r²SCAN+rVV10 run on rhombohedral CsPbAs [R3m, #160] finished: dNN(Pb–As) = 2.83 angstrom, dNN(Cs–As) = 3.48 angstrom
r2SCAN run on Pb4SSeTe2 [Pmmm] finished: calculated Eg = 0.4 eV
r²SCAN+rVV10 run on C6H6 [Pbca] finished: enthalpy of formation = 0.0 eV atom⁻¹
r²SCAN+rVV10 run on GaTe [R-3m] finished: average on-site force constant of Ga = 133 N/m, average on-site force constant of Te = 109 N/m
r²SCAN+rVV10 with HSE06 band edges run on Pmc21 ScAlN2(010) [wurtzite (10-10)] on Fm-3m Na2O(111) finished: hole barrier from ScAlN₂ into Na₂O = 1.85 eV, electron barrier from Na₂O into ScAlN₂ = 2.46 eV
r²SCAN with HSE06 band edges run on trigonal In₂TeO₆ [P321, #150], Cr(In), Wyckoff position 3f (0.71, 0, 0.5) (remark: further charges may be stable) finished: (2+/+) defect level above the top of the valence band = 0.97 eV, (2+/+) defect level below the bottom of the conduction band = 2.11 eV, (+/0) defect level above the top of the valence band = 1.74 eV, (+/0) defect level below the bottom of the conduction band = 1.34 eV
r²SCAN+rVV10 run on rhombohedral CsYBe₂Cl₈ [R3̄, #148] finished: hole effective mass mh* in the (001) plane = 5.7 m_0
PET-OMat-S (machine-learned potential) run on Mn3Pt2 [P4/mmm] (remark: not the ground state) finished: lowest optical phonon frequency at Γ (imaginary shown as negative) = 43.05 cm-1
HSE06 run on orthorhombic SrCaMn₂O₆ [Pmc2₁, #26] finished: calculated Eg (direct) = 2.31 eV
r2SCAN run on tetragonal Fr₃OsO₄ [I4/mmm, #139] finished: hole effective mass mh* in the (001) plane = 10 m_0, c-axis hole effective mass = 7.5 m_0
r²SCAN+rVV10 run on 1T-HfS₂ finished: root mean square atomic displacement (Hf, ∥ c, 298 K) = 0.121 angstrom, rms displacement of Hf perpendicular to c at 298 K = 0.075 angstrom, root mean square atomic displacement (S, ∥ c, 298 K) = 0.099 angstrom, rms displacement of S perpendicular to c at 298 K = 0.085 angstrom
r2SCAN run on rhombohedral ordered ZnS₀.₈Se₀.₂ [R3m, #160] finished: electron effective mass m* = 0.18 m_0
r²SCAN+rVV10 run on triclinic C₄H₁₆B₂N₂ [P1̄, #2] finished: bulk modulus K = 10 GPa
PET-OMat-S (machine-learned potential) run on trigonal In₃Ga₃P₂As₄ [P3m1, #156], neutral V(Ga) (site 2 of 3), vs. pure elements, 48 atoms/cell finished: energy of formation = 2.8 eV
r²SCAN with HSE06 band edges run on palmierite-type Ba₃V₂O₈, Si(V) finished: ZPL energy for electron capture by the 0 charge state = 3.94 eV, relaxation energy E_rel (electron capture, initial charge 0) = 0.97 eV, mean phonon energy ħω for electron capture at q = 0 = 51 meV, lower limit of the Huang-Rhys parameter for electron capture at q = 0 = 19.1, classical energy barrier to non-radiative electron capture by the defect in charge state 0 = 2.27 eV, luminescence band maximum for radiative capture of an electron by the defect with charge 0 = 2.97 eV
r²SCAN+SOC run on MgCr2V2S8 [Imm2] finished: magnetocrystalline anisotropy energy per unit volume = 0.049 MJ/m³, magnetic anisotropy ΔE = 0.019 meV per magnetic atom, spin magnetization = 0.38 T
r2SCAN run on Mg3Ta2O8 [C2/c], at 300 K finished: frequency ω at which the normalized cumulative κL of 100 nm grains reaches 50% = 63 cm-1, frequency ω at which the normalized cumulative κL of 100 nm grains reaches 90% = 278 cm-1
r²SCAN+rVV10 shifted to the HSE06 gap run on triclinic C₁₁H₉CdN₇O₄ [P1̄, #2] finished: energy at which direct absorption first reaches 1 per micrometre = 4.16 eV, calculated blueshift of the absorption onset from the bandgap = 0.02 eV, energy at which direct absorption first reaches 10 per micrometre = 4.52 eV, direct absorption coefficient at 589 nm = 0.00 per μm, ideal PCE at 0.5 μm absorber thickness (direct transitions only) = 0.0 %
HSE06 run on triclinic Y₁₆BC₇S₈ [P1̄, #2] (remark: the magnetic order is undecided) finished: magnetic moment = 0.0 μB per atom
r²SCAN+SOC run on tetragonal Ba₃In₂O₅F₂ [I4/mmm, #139], p-type conduction finished: (PF/τ)_max (300 K) = 10 ×10¹⁰ W/(m K² s), (PF/τ)_max (600 K) = 19 ×10¹⁰ W/(m K² s), (PF/τ)_max (900 K) = 27 ×10¹⁰ W/(m K² s)
HSE06+SOC run on TlIO4 [I41/a], electrons finished: thermopower at 600 K for a doping level of 1e+18 cm⁻³ = -663 uV/K, thermopower at 600 K for a doping level of 1e+19 cm⁻³ = -465 uV/K, thermopower at 600 K for a doping level of 1e+20 cm⁻³ = -270 uV/K, thermopower at 600 K for a doping level of 1e+21 cm⁻³ = -102 uV/K
r2SCAN run on Sc4Co3Ir [Pmmm], 193Ir Mössbauer spectrum finished: isomer shift at Ir nuclei with respect to a metallic Ir absorber = 1.72 mm/s
HSE06 run on orthorhombic Cu₂CdSiTe₂S₂ [Fmm2, #42], V(Cu) finished: (0/−) defect level above the top of the valence band = 0.05 eV, (0/−) defect level below the bottom of the conduction band = 1.12 eV
r²SCAN+SOC run on Ni9PdSb2 [P4/mmm] finished: Pd orbital moment for magnetization along the c axis = 0.030 Bohr magnetons, orbital contribution to the Pd magnetic moment with spins oriented along the a axis = 0.022 Bohr magnetons
r²SCAN+rVV10 run on CdSnSbP [Cc], at 300 K finished: cubic force at classical thermal amplitudes (% of harmonic) = 19, 4ph percentage of the scattering rate of heat-carrying modes = 15, percentage of κ_lat carried by phonon coherences = 1
r2SCAN run on tetragonal La₂ScAu₃Al₄ [P4̄m2, #115] finished: V/N = 22 Å³/atom
r2SCAN run on monoclinic Ca₂OsInO₆ [P2₁/c, #14], neutral V(Ca), supercell size: 40 atoms (remark: not the ground state) finished: mean radial displacement of the defect's first coordination shell (positive outward) = 0.137 angstrom, largest displacement of a host atom = 0.194 angstrom
PET-MAD-S 1.6+D3(BJ) (machine-learned potential) run on MgZn2CdSTe3 [Pm] finished: speed of sound (shear waves, polycrystal) = 1.901 km/s, θD from the mean sound velocity = 208.4 K
PET-MAD-S 1.6 (machine-learned potential) run on tetragonal SrNb₅O₈ [P4/m, #83], Ta(Nb) (4-fold site), on 1 of 10 sublattice sites finished: substitutional energy = 0.0 eV
PET-OMat-S (machine-learned potential) run on tetragonal Mg₄MnSe₄Te [I4̄, #82] (remark: without LO-TO splitting) finished: highest phonon wavenumber at q = 0 (without LO–TO splitting) = 273 cm-1
r²SCAN+rVV10 run on Fm-3m LaTe(100) on Fm-3m TiN(100) finished: ideal work of separation = 0.820 J m⁻², shortest nearest-neighbor distance across the interface = 2.55 angstrom, interfacial contact potential = 0.156 eV
r2SCAN run on trigonal MgRu₂O₆ [P3̄1m, #162], temperature: 300 K finished: lattice contribution to the thermal conductivity = 4.8 W/m-K, lattice thermal conductivity κl in the absence of isotopic disorder = 4.9 W/m-K, lattice thermal conductivity at a grain size of 100 nm = 3.7 W/m-K, thermal diffusivity of the lattice = 1.7 mm²/s, volumetric heat capacity at constant volume = 2.84 MJ/(m³ K), Cv-weighted anharmonic phonon linewidth as % of frequency = 2.6